Computed values

crystal; space group; method; remark; result
AgAuS (silver gold sulfide); P2₁/m; HSE06 + spin-orbit coupling; -; "σ/τ in the direction of maximum conductivity at zero doping and T = 600 K 0.0045 ×10¹⁸ per Ω m s; σ/τ in the direction of maximum conductivity at zero doping and T = 900 K 0.087 ×10¹⁸ per Ω m s; electrical conductivity divided by relaxation time (undoped, second-best conducting axis, 600 K) 0.0037 ×10¹⁸ per Ω m s; electrical conductivity divided by relaxation time (undoped, second-best conducting axis, 900 K) 0.079 ×10¹⁸ per Ω m s; intrinsic conductivity per relaxation time σ/τ at 600 K along the least conductive axis 0.00098 ×10¹⁸ per Ω m s; intrinsic conductivity per relaxation time σ/τ at 900 K along the least conductive axis 0.021 ×10¹⁸ per Ω m s"
Ag2SiTe2Se; Cmc21; r²SCAN + spin-orbit coupling; The undoped crystal's own electrons and holes change the coefficient by 10 μV/K or more up to 10¹⁸ per cm³ at 600 K and up to 10¹⁹ at 900 K, and the second set's often at heavier doping and lower temperature too. Those values hang on the gap, and on giving electrons and holes the same relaxation time. r2SCAN usually makes a gap too narrow. HSE06 gives these bands a gap of 1.03 eV; "intrinsic σ/τ along the a axis at 600 K 0.0079 ×10¹⁸ per Ω m s; intrinsic σ/τ along the a axis at 900 K 0.10 ×10¹⁸ per Ω m s; σb/τ (undoped, 600 K) 0.0051 ×10¹⁸ per Ω m s; σb/τ (undoped, 900 K) 0.065 ×10¹⁸ per Ω m s; intrinsic σ/τ along c at 600 K 0.013 ×10¹⁸ per Ω m s; intrinsic σ/τ along c at 900 K 0.15 ×10¹⁸ per Ω m s"
Cd₃BeTe₄ (cadmium beryllium telluride); I4̄2m; r²SCAN + spin-orbit coupling; -; "intrinsic σ/τ along the a axis at 900 K 0.00047 ×10¹⁸ per Ω m s; intrinsic σ/τ along c at 900 K 0.00043 ×10¹⁸ per Ω m s"
Y4N2Te2S; C2/m; HSE06 + spin-orbit coupling; -; "σ/τ in the direction of maximum conductivity at zero doping and T = 900 K 0.0020 ×10¹⁸ per Ω m s; electrical conductivity divided by relaxation time (undoped, second-best conducting axis, 900 K) 0.00038 ×10¹⁸ per Ω m s; intrinsic conductivity per relaxation time σ/τ at 900 K along the least conductive axis 0.00016 ×10¹⁸ per Ω m s"
TaFeP (tantalum iron phosphide); Pnma; HSE06 + spin-orbit coupling; -; "intrinsic σ/τ along the a axis at room temperature 59 ×10¹⁸ per Ω m s; intrinsic σ/τ along the a axis at 600 K 59 ×10¹⁸ per Ω m s; intrinsic σ/τ along the a axis at 900 K 59 ×10¹⁸ per Ω m s; σb/τ (undoped, 300 K) 130 ×10¹⁸ per Ω m s; σb/τ (undoped, 600 K) 130 ×10¹⁸ per Ω m s; σb/τ (undoped, 900 K) 130 ×10¹⁸ per Ω m s"
intermetallic Pt₂CuIn; P4/mmm; r²SCAN + spin-orbit coupling; The undoped crystal's own electrons and holes change the coefficient by 10 μV/K or more up to 10²¹ per cm³ at 300 K, up to 10²¹ at 600 K and up to 10²¹ at 900 K, and the second set's often at heavier doping and lower temperature too. Those values hang on the overlap, and on giving electrons and holes the same relaxation time; "relaxation-time-normalized electrical conductivity of the undoped crystal at room temperature 490 ×10¹⁸ per Ω m s; relaxation-time-normalized electrical conductivity of the undoped crystal at 600 K 490 ×10¹⁸ per Ω m s; relaxation-time-normalized electrical conductivity of the undoped crystal at 900 K 490 ×10¹⁸ per Ω m s"
SrP (strontium phosphide); P6̄2m; HSE06 + spin-orbit coupling; -; "relaxation-time-normalized electrical conductivity of the undoped crystal at 600 K 9.3e-05 ×10¹⁸ per Ω m s; relaxation-time-normalized electrical conductivity of the undoped crystal at 900 K 0.0067 ×10¹⁸ per Ω m s"
ScSb₃S₆; P2₁/m; HSE06 + spin-orbit coupling; -; relaxation-time-normalized electrical conductivity of the undoped crystal at 900 K 0.0014 ×10¹⁸ per Ω m s
Ba₂CaSnTe₄ (barium calcium tin telluride); P2/m; r²SCAN + spin-orbit coupling; -; "σ/τ in the direction of maximum conductivity at zero doping and T = 900 K 0.00043 ×10¹⁸ per Ω m s; electrical conductivity divided by relaxation time (undoped, second-best conducting axis, 900 K) 0.00040 ×10¹⁸ per Ω m s; intrinsic conductivity per relaxation time σ/τ at 900 K along the least conductive axis 0.00035 ×10¹⁸ per Ω m s"
Sc2SeS2; Immm; r²SCAN + spin-orbit coupling; -; "intrinsic σ/τ along the a axis at 900 K 0.00082 ×10¹⁸ per Ω m s; σb/τ (undoped, 900 K) 0.00030 ×10¹⁸ per Ω m s; intrinsic σ/τ along c at 900 K 0.00061 ×10¹⁸ per Ω m s"
PbHfS3; Pnma; HSE06 + spin-orbit coupling; -; relaxation-time-normalized electrical conductivity of the undoped crystal at 900 K 3.5e-05 ×10¹⁸ per Ω m s
MgSb2Se4; C2/m; HSE06 + spin-orbit coupling; -; "σ/τ in the direction of maximum conductivity at zero doping and T = 600 K 4.8e-05 ×10¹⁸ per Ω m s; σ/τ in the direction of maximum conductivity at zero doping and T = 900 K 0.0048 ×10¹⁸ per Ω m s; electrical conductivity divided by relaxation time (undoped, second-best conducting axis, 600 K) 3.9e-05 ×10¹⁸ per Ω m s; electrical conductivity divided by relaxation time (undoped, second-best conducting axis, 900 K) 0.0033 ×10¹⁸ per Ω m s; intrinsic conductivity per relaxation time σ/τ at 600 K along the least conductive axis 1.8e-05 ×10¹⁸ per Ω m s; intrinsic conductivity per relaxation time σ/τ at 900 K along the least conductive axis 0.0016 ×10¹⁸ per Ω m s"
Hg₂GeSiP₄; I4̄; HSE06 + spin-orbit coupling; -; relaxation-time-normalized electrical conductivity of the undoped crystal at 900 K 0.00071 ×10¹⁸ per Ω m s
BaSiTe₃; P1̄; HSE06 + spin-orbit coupling; -; "σ/τ in the direction of maximum conductivity at zero doping and T = 900 K 0.0029 ×10¹⁸ per Ω m s; electrical conductivity divided by relaxation time (undoped, second-best conducting axis, 900 K) 0.00098 ×10¹⁸ per Ω m s; intrinsic conductivity per relaxation time σ/τ at 900 K along the least conductive axis 0.00059 ×10¹⁸ per Ω m s"
BaLaAgSe₃ (barium lanthanum silver selenide); Cmcm; r²SCAN + spin-orbit coupling; -; relaxation-time-normalized electrical conductivity of the undoped crystal at 900 K 6.7e-05 ×10¹⁸ per Ω m s
Cu2CdGeSe2S2; Fmm2; r²SCAN + spin-orbit coupling; The undoped crystal's own electrons and holes change the coefficient by 10 μV/K or more up to 10¹⁸ per cm³ at 600 K and up to 10¹⁹ at 900 K, and the second set's often at heavier doping and lower temperature too. Those values, of which some even have their sign reversed, hang on the gap, and on giving electrons and holes the same relaxation time. r2SCAN usually makes a gap too narrow. HSE06 gives these bands a gap of 1.19 eV; "intrinsic σ/τ along the a axis at room temperature 0.00018 ×10¹⁸ per Ω m s; intrinsic σ/τ along the a axis at 600 K 0.051 ×10¹⁸ per Ω m s; intrinsic σ/τ along the a axis at 900 K 0.42 ×10¹⁸ per Ω m s; σb/τ (undoped, 300 K) 0.00016 ×10¹⁸ per Ω m s; σb/τ (undoped, 600 K) 0.049 ×10¹⁸ per Ω m s; σb/τ (undoped, 900 K) 0.41 ×10¹⁸ per Ω m s"
Cu₂ZrTeSe₂; C2/m; HSE06 + spin-orbit coupling; -; "σ/τ in the direction of maximum conductivity at zero doping and T = 300 K 7.6e-05 ×10¹⁸ per Ω m s; σ/τ in the direction of maximum conductivity at zero doping and T = 600 K 0.051 ×10¹⁸ per Ω m s; σ/τ in the direction of maximum conductivity at zero doping and T = 900 K 0.54 ×10¹⁸ per Ω m s; electrical conductivity divided by relaxation time (undoped, second-best conducting axis, 300 K) 1.9e-05 ×10¹⁸ per Ω m s; electrical conductivity divided by relaxation time (undoped, second-best conducting axis, 600 K) 0.013 ×10¹⁸ per Ω m s; electrical conductivity divided by relaxation time (undoped, second-best conducting axis, 900 K) 0.14 ×10¹⁸ per Ω m s"
Sb₄SiTe₇; P3̄m1; r²SCAN + spin-orbit coupling; The undoped crystal's own electrons and holes change the coefficient by 10 μV/K or more up to 10¹⁸ per cm³ at 300 K, up to 10¹⁹ at 600 K and up to 10²⁰ at 900 K, and the second set's often at heavier doping and lower temperature too. Those values hang on the gap, and on giving electrons and holes the same relaxation time. r2SCAN usually makes a gap too narrow. HSE06 gives these bands a gap of 0.08 eV; "relaxation-time-normalized electrical conductivity of the undoped crystal at room temperature 0.50 ×10¹⁸ per Ω m s; relaxation-time-normalized electrical conductivity of the undoped crystal at 600 K 2.2 ×10¹⁸ per Ω m s"
ordered In₀.₅Ga₀.₅O; R3̄m; r²SCAN + spin-orbit coupling; The undoped crystal's own electrons and holes change the coefficient by 10 μV/K or more up to 10¹⁹ per cm³ at 300 K, up to 10²⁰ at 600 K and up to 10²⁰ at 900 K, and the second set's often at heavier doping and lower temperature too. Those values hang on the overlap, and on giving electrons and holes the same relaxation time. r2SCAN can close a real gap. HSE06 gives these bands a gap of 0.05 eV; "intrinsic σ/τ along the a axis at room temperature 23 ×10¹⁸ per Ω m s; intrinsic σ/τ along the a axis at 600 K 32 ×10¹⁸ per Ω m s; intrinsic σ/τ along the a axis at 900 K 42 ×10¹⁸ per Ω m s; intrinsic σ/τ along c at room temperature 1.4 ×10¹⁸ per Ω m s; intrinsic σ/τ along c at 600 K 2.1 ×10¹⁸ per Ω m s; intrinsic σ/τ along c at 900 K 2.9 ×10¹⁸ per Ω m s"
SrAgScS3; P21/m; HSE06 + spin-orbit coupling; -; relaxation-time-normalized electrical conductivity of the undoped crystal at 900 K 0.00027 ×10¹⁸ per Ω m s
Rb2PtAs2; Cmcm; r²SCAN + spin-orbit coupling; The undoped crystal's own electrons and holes change the coefficient by 10 μV/K or more up to 10¹⁹ per cm³ at 600 K and up to 10²⁰ at 900 K, and the second set's often at heavier doping and lower temperature too. Those values, of which some even have their sign reversed, hang on the gap, and on giving electrons and holes the same relaxation time. r2SCAN usually makes a gap too narrow; "intrinsic σ/τ along c at room temperature 0.00027 ×10¹⁸ per Ω m s; intrinsic σ/τ along c at 600 K 0.18 ×10¹⁸ per Ω m s; intrinsic σ/τ along c at 900 K 1.7 ×10¹⁸ per Ω m s"
ordered Cd₀.₅Zn₀.₅Se; Pmn2₁; r²SCAN + spin-orbit coupling; -; relaxation-time-normalized electrical conductivity of the undoped crystal at 900 K 0.0015 ×10¹⁸ per Ω m s
CaSn₂Se₃ (calcium tin selenide); Immm; HSE06 + spin-orbit coupling; -; "relaxation-time-normalized electrical conductivity of the undoped crystal at 600 K 0.0052 ×10¹⁸ per Ω m s; relaxation-time-normalized electrical conductivity of the undoped crystal at 900 K 0.10 ×10¹⁸ per Ω m s"
Cu₉SbAs₂S₁₂; I4̄2m; r²SCAN + spin-orbit coupling; The undoped crystal's own electrons and holes change the coefficient by 10 μV/K or more up to 10²⁰ per cm³ at 300 K, up to 10²⁰ at 600 K and up to 10²¹ at 900 K, and the second set's often at heavier doping and lower temperature too. Those values hang on the overlap, and on giving electrons and holes the same relaxation time. r2SCAN can close a real gap. HSE06 gives these bands a gap of 0.62 eV; "intrinsic σ/τ along the a axis at room temperature 6.5 ×10¹⁸ per Ω m s; intrinsic σ/τ along the a axis at 600 K 12 ×10¹⁸ per Ω m s; intrinsic σ/τ along the a axis at 900 K 18 ×10¹⁸ per Ω m s; intrinsic σ/τ along c at room temperature 3.9 ×10¹⁸ per Ω m s; intrinsic σ/τ along c at 600 K 6.2 ×10¹⁸ per Ω m s; intrinsic σ/τ along c at 900 K 8.6 ×10¹⁸ per Ω m s"